First-principles data

When Al₂O₃–BaO glass (51.5 mol% Al₂O₃, 48.5 mol% BaO) is calculated with r²SCAN+rVV10 (remark: a learned potential made the glass), the minimum thermal conductivity at room temperature (Cahill-Pohl model) is 0.84 W/m·K, the κ_min (Cahill-Pohl, high-T limit) is 0.92 W/m·K, the longitudinal sound velocity v_l is 4.88 km/s and the transverse sound speed c_T is 2.63 km/s.
We ran PBE0 on YVO4 [I41/amd] and found that its heat of formation is -3.2 eV atom⁻¹.
When the (130) surface plane of Cu₃Sn [Cmcm, No. 63] (outermost layer a half-occupied layer of Sn, subsurface 2 Cu, Cu, Cu and 2 Cu) is calculated with r2SCAN, the directionally averaged tensile surface stress is 0.4 N/m.
We ran SevenNet-l3i5 (machine-learned potential) on Y3Zn2In3 [P-62m] and found that its wavenumber of the lowest-lying optical phonon at the Brillouin zone centre (negative if imaginary) is 58.70 cm-1.